Calculated properties

Within r²SCAN, Lu3SeS2 (P-3m1, #164) is found to have a unit cell volume (Z = 1) of 121.1 Å³.

TlCaPS4 (P21/m, #11) was studied in r²SCAN+rVV10, where its unit cell volume (Z = 2) equals 338.9 Å³.

RbMnFeS3 (C2/c, #15) was studied in r²SCAN+rVV10, where its unit cell volume (Z = 16) equals 2299 Å³.

Ta3TcS6 (P6322, #182) was studied in r²SCAN, where its unit cell volume (20 atoms) equals 346.2 Å³.